HfTaPt4 (C2/m) | r2SCAN | energy above hull 16 meV/atom | cohesive energy 7.15 eV/atom | states at Fermi level 0.27 per eV per atom | unenhanced Sommerfeld coefficient 3.78 mJ/(mol K²) | density 18.94 g/cm³ | formation energy with spin-orbit coupling -0.953 eV/atom
(11-20)-oriented CoSrGe2 surface (R-3m), 8.0 Å thick film | PBEsol+DMFT | electronic heat capacity coefficient γ 12.748 mJ/(mol K²)